Calculations on CdIn₂SiAs₄ [I-4, tetragonal] with r2SCAN meta-GGA yield a net magnetic moment of 0.00 μB/formula unit.
With optB88-vdW+U+SOC, we obtain for YFe₂O₆ [P-31m, trigonal] (remark: other calculations of this phase find no net moment) a net magnetic moment of 6.99 μB/formula unit.
Calculations on Ag₂CuBr₄ [I-42m, tetragonal] with r2SCAN+rVV10 yield a net magnetic moment of 0.00 μB/formula unit.
Calculations on VFeNiIr [Pmmm, orthorhombic] with r2SCAN meta-GGA yield a net magnetic moment of 1.75 μB/formula unit.
Calculations on Ti₂FePd₉ [P4/mmm, tetragonal] with r2SCAN meta-GGA yield a net magnetic moment of 0.00 μB/formula unit.
Calculations on Fe₂Ga [P-3m1, trigonal] with DFT-LDA yield a net magnetic moment of 4.12 μB/formula unit.
With r2SCAN+rVV10, we obtain for CsCrVCl₆ [P3m1, trigonal] a net magnetic moment of 0.00 μB/formula unit.
Calculations on Li₂Fe₃AsO₈ [R-3m, rhombohedral] with r2SCAN meta-GGA (remark: another spin order may be lower) yield a net magnetic moment of 5.00 μB/formula unit.
Calculations on rock-salt PbTe [Fm-3m] with rev-vdW-DF2 yield a net magnetic moment of 0.00 μB/formula unit.
With r2SCAN meta-GGA, we obtain for CdBeO₂ [P4/nmm, tetragonal] a net magnetic moment of 0.00 μB/formula unit.
With r2SCAN+rVV10, we obtain for Ca2Nb2O7 [Fd-3m] a net magnetic moment of 0.00 μB/formula unit.
Calculations on TiMo₂Al [F-43m, cubic] with r2SCAN meta-GGA yield a net magnetic moment of 0.00 μB/formula unit.